DFT results

formula & space group & method & remark & result \\
\hline
Mn1 N5 Y4 & Immm & r2SCAN meta-GGA & - & volume of the conventional unit cell (Z = 2) 273.0 Å³; volume per atom 13.65 Å³ \\
MgCa$_{3}$Se$_{4}$ & P4/mmm & r2SCAN+rVV10 & - & cell volume V (Z = 1) 196.3 Å³ \\
InHOS & P2$_{1}$/m & r2SCAN meta-GGA & - & cell volume V (8 atoms) 125.9 Å³; volume per atom 15.73 Å³ \\
Sn$_{3}$Ti$_{12}$SiO$_{32}$ & C2 & r2SCANh & - & unit-cell volume 985.0 Å³; number of formula units Z 2 \\
Ga$_{2}$SrGe$_{2}$O$_{8}$ & P2$_{1}$/c & r2SCAN+rVV10 & - & cell volume (52 atoms) 755.6 Å³; volume per atom 14.53 Å³ \\
W2Hf3C5 & R-3m & r2SCAN meta-GGA & - & cell volume V (hexagonal axes) 345.9 Å³; number of formula units Z 3 \\
RhSc$_{3}$Si$_{3}$ & Pnma & DFT (PBEsol) & - & cell volume 467.9 Å³; number of formula units Z 4 \\
epsilon1-Cu3Ge & Pmmn & r2SCAN meta-GGA & - & unit cell volume (8 atoms) 98.96 Å³ \\
MgLaNTe & P4/nmm & r2SCAN+rVV10 & - & cell volume V 193.8 Å³; number of atoms in the cell 8 \\
InRhNd & P$\bar{6}$2m & r2SCAN meta-GGA & - & cell volume 201.5 Å³; number of formula units Z 3 \\
HfCd$_{3}$Na$_{2}$O$_{6}$ & Fddd & HSE06 hybrid DFT & - & unit cell volume (Z = 8) 1215 Å³ \\
GaBa$_{3}$O$_{5}$ & I4/mcm & MACE-MPA-0 (machine-learned potential) & - & volume of the unit cell (Z = 4) 652.3 Å³; volume per atom 18.12 Å³ \\
cubic double perovskite MoZnSr$_{2}$O$_{6}$ & - & PET-OMat-S (machine-learned potential) & - & unit cell volume (Z = 4) 515.2 Å³; volume per atom 12.88 Å³ \\
VAs (vanadium arsenide) & Cmcm & r2SCAN meta-GGA & - & conventional cell volume (8 atoms) 130.9 Å³ \\
WTe$_{2}$ (tungsten ditelluride) & R3m & r2SCAN+rVV10 & - & conventional cell volume (hexagonal axes) 233.2 Å³; number of formula units Z 3 \\
ordered In$_{0.5}$Ga$_{0.5}$ & Fd$\bar{3}$m & r2SCAN meta-GGA & - & unit cell volume 361.9 Å³; number of atoms in the cell 16 \\
PtCu$_{2}$Si & C2/c & r2SCAN meta-GGA & - & volume of the conventional unit cell 410.9 Å³; number of atoms in the cell 32 \\
Co$_{6}$AlP$_{4}$ & P$\bar{6}$m2 & vdW-DF3-opt2 & - & cell volume V 122.1 Å³; number of formula units Z 1 \\
GaInAuCa & Cmc2$_{1}$ & r2SCAN meta-GGA & - & volume of the conventional unit cell 345.6 Å³; number of atoms in the cell 16; volume per atom 21.60 Å³ \\
ZrLa$_{2}$CaO$_{6}$ & R$\bar{3}$ & MACE-MPA-0 (machine-learned potential) & - & conventional cell volume (hexagonal axes, 30 atoms) 463.4 Å³ \\
Sn$_{3}$RhLa$_{2}$ & Cm & r2SCAN meta-GGA & - & volume of the conventional unit cell 318.4 Å³; number of formula units Z 2 \\
TiLa$_{2}$TeS$_{4}$ & Pnma & r2SCAN+rVV10 & - & unit cell volume 779.5 Å³; number of atoms in the cell 32 \\
PdVTe$_{2}$S$_{2}$ & P2/m & r2SCAN meta-GGA & - & conventional cell volume 133.8 Å³; number of atoms in the cell 6; volume per atom 22.30 Å³ \\
Cs$_{2}$CaO$_{4}$ & I4$_{1}$/amd & r2SCAN meta-GGA & - & volume of the unit cell 538.4 Å³; number of formula units Z 4 \\
ZrVC2 & R-3m & DFT (PBEsol) & - & conventional cell volume (hexagonal axes, 12 atoms) 127.9 Å³ \\
MnB$_{2}$ (manganese diboride) & P6/mmm & r2SCAN meta-GGA & not the ground state; doubtful & unit cell volume (Z = 1) 23.86 Å³ \\
MoTiBC & Cmcm & r2SCAN meta-GGA & - & cell volume 165.9 Å³; number of formula units Z 4 \\
BiSr$_{2}$Br & R$\bar{3}$m & r2SCAN+rVV10 & - & cell volume (hexagonal axes) 443.5 Å³; number of atoms in the cell 12; volume per atom 36.96 Å³ \\
PtTiBa$_{2}$O$_{6}$ & Fm$\bar{3}$m & r2SCAN-L & - & cell volume (Z = 4) 520.8 Å³ \\
Hg$_{2}$Pb$_{2}$S$_{3}$Se & R3m & MACE-MPA-0 (machine-learned potential) & - & cell volume V (hexagonal axes) 592.9 Å³; number of atoms in the cell 24; volume per atom 24.71 Å³ \\
Hf2CrPd & Fm-3m & PET-OMat-S (machine-learned potential) & - & volume of the conventional unit cell (16 atoms) 274.9 Å³ \\
hawleyite (cadmium sulfide) & - & MACE-MPA-0 (machine-learned potential) & - & unit cell volume (8 atoms) 210.4 Å³; volume per atom 26.30 Å³ \\